Computed values

formula, space group, case, experiment, functional, result
tetragonal strontium titanate, -, "(110) biaxial strain, ε = -0.75%", unstrained SrTiO3 (Pm-3m): refractive index 2.41 (visible light), HSE06+BSE, lowest direct exciton binding energy 0.370 eV; n_BSE(589 nm) 2.484
SNF3, "Pnma, orthorhombic", at p = 6 GPa, -, HSE06+BSE, lowest direct exciton binding energy 2.482 eV; lowest bright exciton energy 3.979 eV; n_BSE(589 nm) 1.666
AlCa3O4F, "I4/mcm, tetragonal", -, -, HSE06+BSE, lowest direct exciton binding energy 0.939 eV; n_BSE(589 nm) 1.887
beta-beryllium oxide, -, "(100) biaxial strain, ε = +2.4%", "unstrained BeO (bromellite (wurtzite type), P63mc): refractive index 1.719 (at 589 nm); unstrained BeO (wurtzite, P63mc): exciton binding energy 175 meV", HSE06+BSE, lowest direct exciton binding energy 0.665 eV; lowest bright exciton energy 8.042 eV; n_BSE(589 nm) 1.762
CaOF, "C2/m, monoclinic", "(001) biaxial strain, ε = +2.4%", -, HSE06+BSE, lowest direct exciton binding energy 3.495 eV; n_BSE(589 nm) 1.681
PtHfS3Se, "Pm, monoclinic", "atomically thin sheet, 1-layer-thick film", -, HSE06+BSE, lowest direct exciton binding energy 0.644 eV; lowest bright exciton energy 1.331 eV
MgSc2HfO6, R3, -, -, HSE06+BSE, lowest direct exciton binding energy 0.982 eV; lowest bright exciton energy 5.470 eV; n_BSE(589 nm) 2.105
scheelite-type calcium molybdate, "I41/a, tetragonal", -1% [001] uniaxial strain, "unstrained CaMoO4 (powellite, tetragonal, I41/a): refractive index 1.974 (at 589 nm)", HSE06+BSE, lowest direct exciton binding energy 1.348 eV; lowest bright exciton energy 3.837 eV; n_BSE(589 nm) 2.112